Simulation summary

We ran DFT-r2SCAN on AcN2 (C2/c) and found that its elastic constant (C44) is 68.0 GPa, its elastic constant (C55) is 56.6 GPa, its elastic constant (C66) is 36.6 GPa, its elastic constant (C15) is -30.4 GPa, its elastic constant (C25) is 21.1 GPa and its elastic constant (C35) is -6.4 GPa.
We ran DFT-r2SCAN on Hf6C2N3 (P-31m) and found that its elastic constant (C11) is 450 GPa, its elastic constant (C12) is 139 GPa, its elastic constant (C13) is 94.1 GPa, its elastic constant (C33) is 488 GPa, its elastic constant (C44) is 122 GPa and its elastic constant (C15) is 21.9 GPa.
When Ca2Mn3O8 (C2/m) is calculated with r2SCAN+U, the elastic constant (C44) is 86.1 GPa, the elastic constant (C55) is 76.3 GPa, the elastic constant (C66) is 34.1 GPa, the elastic constant (C15) is 0.7 GPa, the elastic constant (C25) is 1.4 GPa and the elastic constant (C35) is -16.3 GPa.
We ran r2SCAN+rVV10 on C4H12N2S2Zn (C2/c) and found that its elastic constant (C46) is -0.9 GPa.
When Sr3Cu4Ge4 (Immm) is calculated with DFT-r2SCAN, the elastic constant (C11) is 134 GPa, the elastic constant (C12) is 35.7 GPa, the elastic constant (C13) is 47.0 GPa, the elastic constant (C22) is 100 GPa, the elastic constant (C23) is 44.9 GPa and the elastic constant (C33) is 126 GPa.
When SrGe2O5 (P-1) is calculated with DFT-r2SCAN, the elastic constant (C45) is 27.3 GPa, the elastic constant (C46) is 7.7 GPa and the elastic constant (C56) is 11.2 GPa.
We ran DFT-r2SCAN on Zr2Zn2In (Cmmm) and found that its elastic constant (C44) is 69.4 GPa, its elastic constant (C55) is 88.2 GPa and its elastic constant (C66) is 86.0 GPa.
We ran r2SCAN+rVV10 on C32H20Cl4Cu2N2O8 (C2/m) and found that its elastic constant (C11) is 19.8 GPa, its elastic constant (C12) is 3.3 GPa, its elastic constant (C13) is 7.9 GPa, its elastic constant (C22) is 45.9 GPa, its elastic constant (C23) is 5.2 GPa and its elastic constant (C33) is 26.9 GPa.
We ran DFT-r2SCAN on Y4CuO7 (C2/m) and found that its elastic constant (C46) is -40.3 GPa.
We ran DFT-r2SCAN on ordered Sr2Mg0.5Zn0.5 (P4/mmm) and found that its elastic constant (C11) is 35.7 GPa, its elastic constant (C12) is 6.5 GPa, its elastic constant (C13) is 10.9 GPa, its elastic constant (C33) is 29.4 GPa, its elastic constant (C44) is 12.3 GPa and its elastic constant (C66) is 12.7 GPa.
When Ca2PtCu2 (Immm) is calculated with DFT-r2SCAN, the elastic constant (C44) is 23.2 GPa, the elastic constant (C55) is 7.8 GPa and the elastic constant (C66) is 49.9 GPa.
We ran r2SCAN+rVV10 on Mg2Al2Te2Se3 (P-3m1) and found that its elastic constant (C11) is 86.4 GPa, its elastic constant (C12) is 28.9 GPa, its elastic constant (C13) is 12.2 GPa, its elastic constant (C33) is 48.9 GPa, its elastic constant (C44) is 12.4 GPa and its elastic constant (C14) is 2.2 GPa.
We ran DFT-r2SCAN on Na4TiO4 (P-1) and found that its elastic constant (C24) is 8.3 GPa, its elastic constant (C25) is 0.3 GPa, its elastic constant (C26) is 3.0 GPa, its elastic constant (C34) is 3.0 GPa, its elastic constant (C35) is -9.1 GPa and its elastic constant (C36) is 2.6 GPa.
We ran DFT-r2SCAN on YTi2TaO8 (C2/m) and found that its elastic constant (C11) is 254 GPa, its elastic constant (C12) is 50.2 GPa, its elastic constant (C13) is 4.3 GPa, its elastic constant (C22) is 410 GPa, its elastic constant (C23) is 180 GPa and its elastic constant (C33) is 331 GPa.
We ran DFT-r2SCAN on TiPt7Si2 (I4/mmm) and found that its elastic constant (C11) is 347 GPa, its elastic constant (C12) is 216 GPa, its elastic constant (C13) is 168 GPa, its elastic constant (C33) is 368 GPa, its elastic constant (C44) is 85.7 GPa and its elastic constant (C66) is 147 GPa.
We ran DFT-r2SCAN on CoAu2Zn8 (Immm) and found that its elastic constant (C11) is 181 GPa, its elastic constant (C12) is 90.8 GPa, its elastic constant (C13) is 106 GPa, its elastic constant (C22) is 116 GPa, its elastic constant (C23) is 93.3 GPa and its elastic constant (C33) is 139 GPa.
We ran r2SCAN+rVV10 on Ag3TaTe4 (P-43m) and found that its elastic constant (C11) is 42.3 GPa, its elastic constant (C12) is 12.5 GPa and its elastic constant (C44) is 8.3 GPa.
When Y6FeTe2 (P-62m) is calculated with r2SCAN+rVV10, the elastic constant (C11) is 93.9 GPa, the elastic constant (C12) is 55.5 GPa, the elastic constant (C13) is 36.6 GPa, the elastic constant (C33) is 86.1 GPa and the elastic constant (C44) is 49.9 GPa.
When Ca2V2O7(O2) (C2/c) is calculated with DFT-r2SCAN, the elastic constant (C11) is 61.6 GPa, the elastic constant (C12) is 43.3 GPa, the elastic constant (C13) is 27.8 GPa, the elastic constant (C22) is 101 GPa, the elastic constant (C23) is 16.8 GPa and the elastic constant (C33) is 68.9 GPa.
We ran r2SCAN+rVV10 on SrPtSb (P-6m2) and found that its elastic constant (C11) is 153 GPa, its elastic constant (C12) is 98.6 GPa, its elastic constant (C13) is 40.4 GPa, its elastic constant (C33) is 65.5 GPa and its elastic constant (C44) is 29.6 GPa.
When C4H14F5N2Sc (Ibam) is calculated with r2SCAN+rVV10, the elastic constant (C11) is 32.4 GPa, the elastic constant (C12) is 25.4 GPa, the elastic constant (C13) is 22.1 GPa, the elastic constant (C22) is 47.9 GPa, the elastic constant (C23) is 35.9 GPa and the elastic constant (C33) is 101 GPa.
We ran r2SCAN+rVV10 on ZnInGaTe2Se2 (P1) and found that its elastic constant (C45) is 0.0 GPa, its elastic constant (C46) is 0.1 GPa and its elastic constant (C56) is 0.0 GPa.
We ran DFT-r2SCAN on BaLaCu2O5 (P4/mmm) and found that its elastic constant (C11) is 241 GPa, its elastic constant (C12) is 148 GPa, its elastic constant (C13) is 69.0 GPa, its elastic constant (C33) is 206 GPa, its elastic constant (C44) is 54.2 GPa and its elastic constant (C66) is 106 GPa.
When Sr2AgZn3 (Cm) is calculated with DFT-r2SCAN, the elastic constant (C11) is 62.8 GPa, the elastic constant (C12) is 32.1 GPa, the elastic constant (C13) is 23.8 GPa, the elastic constant (C22) is 77.0 GPa, the elastic constant (C23) is 30.9 GPa and the elastic constant (C33) is 61.5 GPa.